Calculated properties

Q: What does r2SCAN+rVV10 give for the tetragonal W2B(001)/cubic GaAs(100) interface?
A: The shortest film–substrate distance is 2.54 Å and the potential step due to the interface dipole is -0.65 eV.

Task: estimate the r2SCAN result for anhydrite (CaSO4) [Cmcm].
Answer: rms displacement u_rms of O along [100] at T = 298 K 0.114 Å, r.m.s. amplitude of vibration of oxygen parallel to the b axis at 298 K 0.096 Å and root-mean-square displacement of oxygen along the c axis at 298 K 0.112 Å

Q: What does r2SCAN+U shifted to the HSE06 gap give for Mn7V5O16 [P21/c, monoclinic]?
A: The refractive index extrapolated to infinite wavelength is 2.30, the high-frequency relative permittivity is 5.30, the refractive index at a wavelength of 589 nm is 2.59, the long-wavelength refractive-index anisotropy is 0.221, the birefringence value (Δn) at λ = 589 nm is 0.292 and the direct optical absorption onset E_onset at 1 μm⁻¹ is 1.76 eV.

Task: estimate the r2SCAN result for a (01-12)-oriented corundum-type In2S3 surface (S termination above In).
Answer: out-of-plane displacement of outer sulfur atoms (positive away from the slab centre) 0.09 Å

Q: What does r2SCAN give for a dilute W solute in NbN [Fm-3m] (remark: it replaces Nb)?
A: The enthalpy of solution at saturation is 2.05 eV and the misfit volume ΔV is -1.3 Å³ per solute atom.

Task: estimate the r2SCAN result for Cu2MgSiS4 [Pmn21, orthorhombic].
Answer: high-frequency relative permittivity 6.03, lattice contribution to the static dielectric constant 2.01, optical refractive index 2.45, refractive index anisotropy (Δn) 0.081, sub-bandgap reflectance 0.177 and α_e 22.3 Å³ per formula unit

Task: estimate the r2SCAN+rVV10 result for Mg2CdZn2Se5 [Imm2, orthorhombic] (evaluated at temperature T = 300 K).
Answer: lattice thermal conductivity κ_L of an individual 100 nm crystallite along the a axis 4.7 W/(m K), lattice thermal conductivity along the b axis within a single 100 nm grain 2.2 W/(m K) and κ_L along c in a single 100 nm grain 3.1 W/(m K)

Task: estimate the AK13 result for AgGa2S3Cl [Cm, monoclinic].
Answer: effective mass of electrons 0.52 mₑ

Task: estimate the r2SCAN+rVV10 result for C2/c Bi2Se3O10(11-1) on P42/mnm MgF2(100).
Answer: work of separation per unit area 0.597 J m⁻², shortest film–substrate distance 2.10 Å and potential step due to the interface dipole -0.790 eV

Task: estimate the r2SCAN result for Pd2IrO6 [Pnnm].
Answer: PDOS(E_F) of palladium 4d orbitals per eV per atom of Pd 0.26, PDOS(E_F) of iridium 5d orbitals per eV per atom of Ir 0.39 and PDOS(E_F) of oxygen 2p orbitals per eV per atom of O 0.13

Q: What does r2SCAN+rVV10 give for Fm-3m LaTe(100) on Pnma YScO3(100)?
A: The shortest film–substrate distance is 2.29 Å and the potential step due to the interface dipole is 0.0869 eV.

Q: What does r2SCAN give for MgRh4Zn8 [I4/mmm]?
A: The cell volume per atom is 15.2 Å3/atom.